First-principles data

Calculations on triclinic Zn2SnPbPBi2Sb in No. 1 (superlattice with 2/2 periodicity) with PBEsol yield a formation energy from the elements of 0.1 eV atom⁻¹.